* B in Si(001) under +3% strain exposed to As at Δμ_As = −0.035 eV: r2SCAN surface energy per unit area 0.563 J m-2, surface-clearing potential -0.896 eV, average surface stress 2.00 N/m, separation from the nearest phase boundary 0.80 eV, segregation energy ΔE_seg 0.119 eV
* RaCeN2 (space group #166): r2SCAN, for its lowest face E_surf 0.30 J m-2, surface ionization energy 2.53 eV
* Si incorporated in Ge(001) under I exposure with Δμ(I) = −0.47 eV: VASP (PBE) surface energy per unit area 0.768 J m-2, average surface stress 0.114 N/m, separation from the nearest phase boundary 0.045 eV, segregation energy ΔE_seg -0.0649 eV
* layered perovskite K2MgF4: r2SCAN, for its lowest face E_surf 0.23 J m-2, surface ionization energy 6.72 eV